Computed values

Zr3GeO8 (space group I-42m), Zr on Ge's site
functional: HSE06
(2+/0) charge transition level above the VBM: 0.75 eV
(2+/0) charge transition level below the CBM: 4.97 eV

Ba2TeSe2 (space group I4/mmm), N on Se's site
functional: r2SCAN+rVV10 with HSE06 band edges
(0/-) charge transition level above the VBM: 0.70 eV
(0/-) charge transition level below the CBM: 1.27 eV

sodalite-type Mg4P6N12S, C dopant on a N site
functional: r2SCAN with HSE06 band edges
(+/0) charge transition level above the VBM: 0.88 eV
(+/0) charge transition level below the CBM: 5.48 eV
(0/-) charge transition level above the VBM: 2.69 eV
(0/-) charge transition level below the CBM: 3.67 eV

Ga3 N4 Sc1 (space group Cm), Si dopant on a Ga site, site 2a at 0.5 0 0.49
functional: HSE06
remark: further charges may be stable
(+/0) charge transition level above the VBM: 3.36 eV
(+/0) charge transition level below the CBM: 0.03 eV

Hf1 O4 Zr1 (space group Pc), complex of a Ga dopant on a Hf site and a Ta dopant on a Hf site, an ordered alloy
functional: HSE06
remark: the host may rearrange around Ga_Hf–Ta_Hf(+2)
(2+/+) charge transition level above the VBM: 0.40 eV
(2+/+) charge transition level below the CBM: 5.18 eV

F6 Sn1 Zr1 (space group P2/c), S dopant on a F site, site 4g at 0.24 0.31 0.42
functional: HSE06
remark: further charges may be stable
(3+/+) charge transition level above the VBM: 1.44 eV
(3+/+) charge transition level below the CBM: 3.58 eV
(+/0) charge transition level above the VBM: 1.78 eV
(+/0) charge transition level below the CBM: 3.25 eV
(0/-) charge transition level above the VBM: 1.92 eV
(0/-) charge transition level below the CBM: 3.11 eV

alpha-AlF3 (space group R-3c), interstitial Ru
functional: r2SCAN with HSE06 band edges
remark: further charges may be stable
(4+/3+) charge transition level above the VBM: 0.88 eV
(4+/3+) charge transition level below the CBM: 9.63 eV
(3+/2+) charge transition level above the VBM: 3.23 eV
(3+/2+) charge transition level below the CBM: 7.28 eV

Au3 Sb4 Y3 (space group I-43d), Au on the Y site
functional: r2SCAN with HSE06 band edges
remark: further charges may be stable
(0/-) charge transition level above the VBM: 0.13 eV
(0/-) charge transition level below the CBM: 0.84 eV
(-/2-) charge transition level above the VBM: 0.15 eV
(-/2-) charge transition level below the CBM: 0.82 eV

melt-quenched amorphous SiN (atomic ratio Si:N = 42.9:57.1), C dopant on a Si site, mean over sites
functional: HSE06
remark: this method failed its lab check in oxides; a learned potential made the glass; the carrier often lies away from the defect
(+/0) charge transition level above the VBM: 0.55 eV
(+/0) charge transition level below the CBM: 3.66 eV

beta-Ga2O3, complex of a Be dopant on a Ga site and a S dopant on an O site
functional: PBE0
(3+/+) charge transition level above the VBM: 2.17 eV
(+/-) charge transition level above the VBM: 2.48 eV

N1 O3 P1 Sr2 (space group Pnma), S dopant on a N site
functional: r2SCAN with HSE06 band edges
(+/-) charge transition level above the VBM: 3.62 eV
(+/-) charge transition level below the CBM: 1.62 eV

tetragonal YOF (space group P4/nmm), N on O's site
functional: HSE06
(3+/2+) charge transition level above the VBM: 1.33 eV
(3+/2+) charge transition level below the CBM: 5.31 eV
(0/-) charge transition level above the VBM: 2.25 eV
(0/-) charge transition level below the CBM: 4.38 eV